Computed values

Ca2LaZn (space group Cmcm) by r²SCAN+rVV10 => cell volume V (Z = 4) 527.4 Å³, volume per atom 32.96 Å³